DFT results

Formula, Symmetry, System, Functional, Remark, Result, experiment
TaHfCN, P4/mmm, -, PBE+SOC, -, computed bandgap energy 0.00 eV, -
ordered BrClO, #74, -, rev-vdW-DF2, -, heat of formation 0.14 eV atom⁻¹, -
Sr2P2S6, #14, -, HSE06, -, computed bandgap energy 4.27 eV, -
TaNb2InC2, #160, -, r2SCAN, -, heat of formation -0.61 eV atom⁻¹, -
D022 TiAl3, -, uniaxial strain ε = -0.8% along [001], PBE, -, V/N 15.8 A^3/atom, -
RhNiCu, P3m1, -, LAK, -, computed bandgap energy 0.00 eV, -
ZrTaO3(BO3), R3, -, r2SCAN, -, optical permittivity ε_opt 4.26, -
SiPH6I, Cmc21, -, r²SCAN+D4, -, crystal density 2.12 g/cm³, -
Hf2ZrSe6, #148, "two-dimensional structure, layer count 2", SevenNet-l3i5+D3(BJ) (machine-learned potential), -, energy of cleavage 0.45 J/m2, -
LiZr3N4, #166, -, r2SCAN, -, crystal density 5.61 g/cm³; atomization energy per atom 6.40 eV atom⁻¹; Fermi-level density of states 0.17 per eV per atom, -
CaB2, #191, non-spin-polarized, r2SCAN, -, V/N 12.2 A^3/atom, -
sanmartinite (ZnWO4), -, -, r²SCAN+D4, -, heat of formation -2.17 eV atom⁻¹, formation enthalpy = -1235 kJ/mol (298 K)
GdNiSi, P-6m2, -, r2SCAN, -, largest atomic magnetic moment 7.12 Bohr magnetons; magnetic polarization J 1.54 T; magnitude of the spin polarisation P at the Fermi energy 4 %; energetic preference for ferromagnetism over the lowest-lying alternative ordering 15 meV per magnetic atom, -
MnF4, #88, -, r²SCAN+U, -, K_0 29 GPa, -
w-BN, -, -, PET-OMAD-S (machine-learned potential), -, "polycrystalline shear modulus in the Voigt-Reuss-Hill approximation 359.4 GPa; Young's modulus (Voigt–Reuss–Hill average) 812.1 GPa; total energy per atom referenced to the zinc-blende (B3) structure 21.87 meV per atom; Voigt-Reuss-Hill Poisson ratio ν_VRH 0.130; theoretical Vickers hardness (H_v, empirical model) 54.27 GPa; polycrystalline longitudinal sound velocity 15.52 km/s", "Knoop hardness = 3400 kgf/mm² (wurtzite), longitudinal speed of sound = 16000 m/s, or 16 km/s (wurtzite, orientational average, inelastic X-ray scattering); BN (cubic (c-BN), F-43m): shear modulus = 405 GPa; BN (cubic, F-43m): Poisson's ratio = 0.15; BN (α, P63/mmc): Young's modulus = 84.83 GPa (ceramic, 298 K, hot-pressed, parallel to pressing direction)"
SrSnGeO5, #15, -, "a calculation of effective masses (r²SCAN on HSE06's structure, without spin-orbit coupling)", -, direction-averaged hole mass 3.34 m_e; electron density-of-states effective mass 0.35 m_e; lightest principal electron mass 0.34 m_e; m*_e along the heaviest axis 0.38 m_e; splitting between the lowest and next conduction bands at the conduction band minimum 2.73 eV; valence-band DOS effective mass 8.24 m_e, -
ordered Sn0.5Si0.5O2, #82, -, PBEsol, -, V/N 17.7 A^3/atom, -
Rb2I6BrCl, #2, -, r²SCAN+rVV10, -, crystal density 4.08 g/cm³; atomization energy per atom 2.10 eV atom⁻¹, -
KPd3H, Pm-3m, -, r²SCAN+rVV10, -, V/N 14.5 A^3/atom, -
Ga4Al2P5As, Pmm2, -, PBEsol, without LO-TO splitting, maximum zone-center phonon frequency (no LO-TO splitting) 455 cm⁻¹, -
NaAlI4, Pmn21, -, r²SCAN+rVV10, -, heat of formation -0.99 eV atom⁻¹, -
KCrO2, #194, -, r²SCAN+U, -, magnetization M 0.00 Bohr magnetons per atom, -
ordered K0.5Na2.5As, #166, -, r2SCAN, -, crystal density 2.69 g/cm³; energy relative to the most stable decomposition products 33 meV per atom; atomization energy per atom 2.01 eV atom⁻¹, -
MoVC2, #160, -, PET-MAD-S 1.6 (machine-learned potential), without LO-TO splitting, maximum zone-center phonon frequency (no LO-TO splitting) 602 cm⁻¹, -